r²SCAN run on Ga2 La1 Pd4 Y2 (C2/m) finished: D(EF) = 0.64 per eV per atom